Computed values

rSCAN predicts that RbKH2Cl4 [I422, #97] has a volume of the conventional unit cell of 391.1 Å³ and a number of atoms in the cell of 16.
r2SCAN predicts that hexavanadium tridecaoxide [Fmmm, #69] has a unit cell volume (Z = 4) of 859.6 Å³ and a volume per atom of 11.31 Å³.
MACE-MPA-0 (machine-learned potential) predicts that BaSrTi2O6 [Imm2] has a cell volume of 258.2 Å³ and a number of atoms in the cell of 20.
r2SCAN predicts that intermetallic Sc5Pt2In4 [Pbam, #55] has a unit cell volume (22 atoms) of 457.4 Å³.
PBE predicts that alpha-NaFeO2-type SrHfN2 has a volume of the unit cell (hexagonal axes) of 174.1 Å³ and a number of formula units Z of 3.
PBE+D3 predicts that YMO [P6_3cm, #185] has a unit cell volume (30 atoms) of 369.9 Å³.
r2SCAN gives intermetallic SrPtAl [P2_13, #198] a unit cell volume (12 atoms) of 303.0 Å³ and a volume per atom of 25.25 Å³.
r2SCAN predicts that rhodium vanadium sulfide (RhV4S8) [P-1, #2] has a unit cell volume of 221.5 Å³, a number of formula units Z of 1 and a volume per atom of 17.04 Å³.